With r2SCAN, we obtain for a N interstitial (N$_{i}$) in MnNi$_{5}$ (Cmmm, no. 65) a binding energy of one added N atom of -0.73 eV, a volume that one added N atom takes up of 8.7 Å³ and a change of the cell's net moment with one N atom added of -0.89 μB.